{"formula": "(H₃O)SO₃Cl", "sg": "Pnma", "xc": "r2SCAN+rVV10", "unit cell volume [Å³]": 433.8, "number of formula units Z": 4}
{"formula": "Mg₇Ni₄V₄O₁₇", "sg": "P1̄", "xc": "HSE06", "volume of the unit cell (Z = 1) [Å³]": 310.1}
{"formula": "Hf3ZrO8", "sg": "P-42m", "xc": "r2SCAN", "cell volume [Å³]": 133.8, "number of atoms in the cell": 12}
{"formula": "V₄C₂SSe", "sg": "P6̄m2", "xc": "LDA", "cell volume [Å³]": 89.43, "number of formula units Z": 1}
{"formula": "Ni₃Pt₇B", "sg": "P3m1", "xc": "r2SCAN", "unit cell volume [Å³]": 150.0, "number of formula units Z": 1, "volume per atom [Å³]": 13.64}
{"formula": "KF", "sg": "Fm-3m", "xc": "PBEsol", "volume of the unit cell [Å³]": 148.8, "number of atoms in the cell": 8}
{"formula": "SnGe3O4", "sg": "R-3m", "xc": "PBEsol", "conventional cell volume (hexagonal axes) [Å³]": 348.9, "number of formula units Z": 3, "volume per atom [Å³]": 14.54}
{"formula": "TiPtS₂Se₂", "sg": "P2/m", "xc": "PBE+D3(BJ)", "unit cell volume [Å³]": 118.4, "number of formula units Z": 1}
{"formula": "hafnium silicate", "sg": "P6̄m2", "xc": "PET-OMat-S (machine-learned potential)", "unit cell volume [Å³]": 279.7, "number of formula units Z": 2}
{"formula": "Cs₂LiScF₆", "sg": "Fm3̄m", "xc": "r2SCAN", "volume of the conventional unit cell [Å³]": 646.0, "number of atoms in the cell": 40}
{"formula": "Zr4CN2", "sg": "Imma", "xc": "PBEsol", "volume of the unit cell (28 atoms) [Å³]": 389.0}
{"formula": "GdRh₂Si₂", "sg": "I4/mmm", "xc": "B3LYP", "cell volume (Z = 2) [Å³]": 169.1}